DFT results

CsTlTe₂ (I-4m2) | r²SCAN | density: 5.84 g/cm³ | cohesive energy: 2.48 eV/atom
K₄Pb₃Bi₃Se₁₀ (C2/m) | r2SCAN+rVV10 | density: 6.15 g/cm³ | cohesive energy: 3.21 eV/atom | states at Fermi level: 0.49 per eV per atom
BiBr (C2/m) | r2SCAN+D4 | density: 6.76 g/cm³ | energy above competing phases: 16 meV/atom
La₆CdIn (Fm-3m) | r²SCAN | density: 6.75 g/cm³ | energy above competing phases: 21 meV/atom | cohesive energy: 3.65 eV/atom | states at Fermi level: 1.25 per eV per atom
Na₂ZnSiO₄ (Pc) | r2SCAN+rVV10 | density: 3.43 g/cm³ | energy above competing phases: -18 meV/atom | cohesive energy: 4.89 eV/atom; vs measured: density 3.4 g/cm³ (single crystal)
K₂Bi₃F₁₁ (Cm) | r²SCAN | density: 5.94 g/cm³ | energy above competing phases: 48 meV/atom
SrPd₂As₂ (I4/mmm) | r²SCAN | density: 7.52 g/cm³ | cohesive energy: 3.99 eV/atom | states at Fermi level: 0.37 per eV per atom
orthorhombic As₂O₅ | r2SCAN+rVV10 | density: 4.52 g/cm³ | energy above competing phases: -154 meV/atom | cohesive energy: 4.17 eV/atom; vs measured: cohesive energy 4.0329 eV per atom (0 K); As2O5 (phase not stated): density 4.32 g/cm³ (amorphous powder)
Ag₄U₃O₁₁ (P4/mmm) | r2SCAN+U | density: 7.26 g/cm³ | energy above competing phases: 73 meV/atom | states at Fermi level: 0.07 per eV per atom
MnCrO₅ (C2/c) | r2SCAN+U | density: 3.54 g/cm³ | energy above competing phases: 126 meV/atom | states at Fermi level: 0.17 per eV per atom
AlSeI (P2₁/m) | r2SCAN+rVV10 | density: 3.97 g/cm³ | energy above competing phases: 32 meV/atom | cohesive energy: 3.51 eV/atom; vs measured: density 3.3 g/cm³ (monoclinic)
NiVO(PO₄) (C2/c) | r2SCAN+U | density: 4.20 g/cm³ | energy above competing phases: -20 meV/atom